Computed values

We ran DFT (r2SCAN) on Ru₃Ge₂ in No. 11 and found that its unit cell volume is 1094 Å³ and its number of formula units Z is 16.